Simulation summary

r2SCAN predicts that NiFeCr$_4$S$_8$ (space group F$\bar{4}$3m, no. 216) has a per-atom electron population of the occupied S(3p) states of 4.7 and a barycentre of the filled part of the S 3p band referenced to the Fermi energy of -3.74 eV. r2SCAN predicts that a (20$\bar{2}$1)-oriented D019 Mn$_3$Ge surface has a workfunction of 4.20 eV. r2SCAN predicts that SrCaAu2Zn2 (space group P-3m1) has a reflectance trough wavelength of 580 nm and a reflectivity at the bottom of the spectral dip of 57 %. r2SCAN predicts that NbReB$_2$ (space group Amm2, no. 38) has a compression modulus of 322 GPa. r2SCAN with spin–orbit coupling gives K$_5$AsS$_4$Cl$_2$ (space group Amm2, no. 38) a spin splitting ΔE$_{VB}$ of 0.00 meV and a spin-orbit-induced spin splitting in the conduction band of 0.00 meV. r2SCAN with spin–orbit coupling gives Na2PdS2 (space group Cmc21) a spin splitting ΔE$_{VB}$ of 0.00 meV and a spin-orbit-induced spin splitting in the conduction band of 1 meV. r2SCAN predicts that NaIrIO6 (space group P312) has a conduction-band effective mass parallel to the ab plane of 4.9 m0. r2SCAN predicts that TaPdP2 (space group Pnma) has a formation energy from the elements of -0.71 eV atom⁻¹. r2SCAN+rVV10 with HSE06 band edges gives the AuSn (0001)/CaHCl (001) contact (remark: this method failed a lab check: a barrier's change between two metals on one substrate) a φ$_{Bn}$ of 2.13 eV and a φ$_{Bp}$ of 2.79 eV. r2SCAN predicts that Na$_2$SrPbCl$_6$ (space group R3, no. 146) has a m$_e$* of 1.26 m0. HSE06 with spin–orbit coupling predicts that MgPt3O6 (space group Cmmm) has a number density of carriers of each sign without doping at 600 K of 4.4e+15 cm^-3 and a number density of carriers of each sign without doping at 900 K of 3.7e+17 cm^-3. r2SCAN predicts that Pd$_8$GeAs$_2$ (space group C2/m, no. 12) has an imaginary part of the interband dielectric function at 0.5 eV of 54, an imaginary part of the interband dielectric function at 0.75 eV of 38, an imaginary part of the interband dielectric function at 1 eV of 34, an imaginary part of the interband dielectric function at 1.25 eV of 26, an imaginary part of the interband dielectric function at 1.5 eV of 23 and an imaginary part of the interband dielectric function at 2 eV of 18. r2SCAN+rVV10 gives the (110) surface of PdSe2O5 (space group C2/c) (ending in SeO over 2 O) a surface energy σ of 0.30 J/m². HSE06 gives PrTeCl (space group P4/nmm, no. 129) a Seebeck coefficient S (undoped, DOS scattering, 600 K) of -643 μV/K and a Seebeck coefficient S (undoped, DOS scattering, 900 K) of -474 μV/K. In the lab, BaO (NaCl type, Fm-3m) shows a smallest direct gap of 3.98 eV (single crystal, 2 K, direct gap at X point). evGW0@r2SCAN gives NiAs-type barium oxide a computed direct band gap of 4.007 eV and a median photon energy of the optical transitions of 9.342 eV. r2SCAN predicts that Li$_6$TlIrO$_6$ (space group R$\bar{3}$m, no. 166) has an Ir spin moment magnitude (with SOC) of 0.76 Bohr magnetons and an O spin moment magnitude (with SOC) of 0.09 Bohr magnetons. r2SCAN predicts that BaTe$_4$O$_9$ (space group C2/c, no. 15) has a m$_e$* (5° from c*) of 1.7 m0, an electron effective mass along the b axis of 1.9 m0 and an electron effective mass at 5° from the a axis of 2.6 m0. r2SCAN gives TiRh$_4$Be$_3$ (space group P4/mmm, no. 123) a volume per atom of 11.6 Å^3/atom. r2SCAN predicts that In$_2$RuO$_5$ (space group P$\bar{3}$m1, no. 164) has a formation energy from the elements of -1.32 eV atom⁻¹. HSE06+D3(BJ) predicts that GeBiSe$_3$ (space group R$\bar{3}$, no. 148) (fixed SiBiSe$_3$ cell) has a computed energy gap of 0.74 eV. r2SCAN predicts that BaAg$_4$In$_2$ (space group I4/mcm, no. 140) has a hyperbolic window width of 0.00 eV and an average interband dielectric loss factor ε″ over the 800–2500 nm band of 23. r2SCAN predicts that the 99Ru Mössbauer effect in Sc$_5$RuZn$_4$ (space group P4/mmm, no. 123) has a δ(Ru) relative to metallic Ru of -0.05 mm/s, a Mössbauer quadrupole coupling of ruthenium of 0.40 mm/s, a principal EFG component V$_{zz}$ at the Ru site of 5.18 ×10²¹ V/m² and an asymmetry parameter of the electric field gradient at Ru of 0.00. HSE06 predicts that S on O's site next to interstitial Li in monoclinic HfO2 (space group P21/c) (remark: a level of S_O–Li_i may be missing) has a binding energy E$_b$ (positive if bound) for Fermi level in the middle of the gap of 0.09 eV. r2SCAN+rVV10 predicts that a (210)-oriented CdBeTe$_2$ surface (space group Pna2$_1$, no. 33) has a surface energy σ of 0.41 J/m². DD-r2SCANH gives C$_{12}$H$_{14}$Cl$_2$N$_2$O$_8$ (space group P$\bar{1}$, no. 2) a computed direct band gap of 6.816 eV. r2SCAN+D3(BJ) gives LaZnAl$_2$Ge (space group I4mm, no. 107) an average DOS within approximately ±0.2 eV of the Fermi level of 0.490 states/eV per atom. r2SCAN+rVV10 predicts that monolayer PdSe$_2$ stacked on monolayer PtS$_2$ has an interlayer binding energy of 15.2 meV/Å², an interlayer distance d of 3.20 Å and an interface dipole of -0.122 eV. r2SCAN+U gives monoclinic Li$_3$V$_2$(PO$_4$)$_3$ a per-atom electron population of the occupied V(3d) states of 3.1, a normalized first moment of the occupied V 3d projected density of states about the VBM of -2.34 eV, a per-atom electron population of the occupied P(3p) states of 1.0, a normalized first moment of the occupied P 3p projected density of states about the VBM of -6.75 eV, a per-atom electron population of the occupied O(2p) states of 5.1 and a normalized first moment of the occupied O 2p projected density of states about the VBM of -4.48 eV. HSE06 gives NaBaH (space group P4/nmm, no. 129) a computed energy gap of 0.00 eV. Eliashberg theory (on r2SCAN's linear response, with PBEsol's spin-orbit correction) gives Zr$_3$C$_2$Bi (space group P6$_3$/mmc, no. 194) a γ (r2SCAN, with SOC correction if any) of 6.23 mJ/(mol K²), an anisotropic Migdal–Eliashberg critical temperature T$_c$ (r²SCAN, SOC-corrected where applicable) of 0.7 K, a total EPC strength of 0.42, an isotropic Eliashberg T$_c$ (r2SCAN, SOC-corrected where applicable) of 0.4 K, a defect-free London length λ$_L$ calculated with r2SCAN, including the spin-orbit correction if any of 49 nm and a clean-limit coherence length (r2SCAN, with any SOC correction) of 1628 nm. r2SCAN+rVV10 gives CdIn$_2$GeN$_4$ (space group Pmn2$_1$, no. 31) a formation energy from the elements of -0.16 eV atom⁻¹. HSE06 predicts that hafnium diselenide (HfSe$_2$) (space group Pca2$_1$, no. 29) has a lowest Γ-point phonon frequency excluding acoustic modes (imaginary reported as negative) of 61.82 cm-1.